Simulation summary

Formula & Space group & System & Theory & Outward displacement of the outermost Mn atoms relative to the slab centre [Å] & Outward displacement of the outermost O atoms relative to the slab centre [Å] \\
\hline
Ca3Mn2O6 & I4/mmm & (101) surface, ending in MnO over O & r2SCAN+U & -0.09 & 0.08 \\